First-principles data

Pd<sub>2</sub>CsF<sub>5</sub> (Imma) | r2SCAN meta-GGA | volume of the unit cell (32 atoms) 550.4 Å³
La3Al4Ge2 (C2/m) | PET-OMat-S (machine-learned potential) | volume of the unit cell (18 atoms) 437.0 Å³ | volume per atom 24.28 Å³
Li2SrMg5P2 (P4/nmm) | r2SCAN meta-GGA | volume of the unit cell (20 atoms) 423.2 Å³
Sn<sub>3</sub>NiCa (I4mm) | r2SCAN meta-GGA | volume of the unit cell 237.1 Å³ | number of formula units Z 2
In<sub>4</sub>ScN<sub>5</sub> (I-4m2) | MS-PBEl | volume of the unit cell 314.6 Å³ | number of atoms in the cell 20
Al<sub>2</sub>LuF<sub>9</sub> (P-3m1) | r2SCAN meta-GGA | volume of the unit cell (12 atoms) 167.0 Å³ | volume per atom 13.92 Å³
B2 CuSc (Pm-3m) | r2SCAN meta-GGA | volume of the unit cell (Z = 1) 33.90 Å³
Mg3Zn3S2Se2Te2 (P1) | MACE-MPA-0 (machine-learned potential) | volume of the unit cell 312.9 Å³ | number of formula units Z 1
In<sub>3</sub>ScO<sub>6</sub> (R3) | r²SCAN+rVV10 | volume of the unit cell (hexagonal axes) 372.0 Å³ | number of formula units Z 3 | volume per atom 12.40 Å³
PtW<sub>3</sub>S<sub>5</sub>Se<sub>3</sub> (P3m1) | rev-vdW-DF2 | volume of the unit cell (12 atoms) 229.5 Å³ | volume per atom 19.13 Å³
Cs4Pu3O12 (C2/m) | r2SCAN meta-GGA | volume of the unit cell 776.7 Å³ | number of atoms in the cell 38
Ga<sub>3</sub>NiLa<sub>4</sub> (Pmm2) | r2SCAN meta-GGA | volume of the unit cell (Z = 1) 211.6 Å³
Mn<sub>2</sub>Y<sub>2</sub>Ca<sub>2</sub>O<sub>9</sub> (P321) | HSE06 hybrid DFT | volume of the unit cell (45 atoms) 533.2 Å³
SiGe (P3m1) | r2SCAN meta-GGA | volume of the unit cell 213.0 Å³ | number of formula units Z 5
diarsenic triselenide (Pnma) | PET-OMat-S+D3(BJ) (machine-learned potential) | volume of the unit cell (20 atoms) 473.3 Å³
YNiBO4 (P21/m) | r²SCAN+U | volume of the unit cell 143.2 Å³ | number of formula units Z 2 | volume per atom 10.23 Å³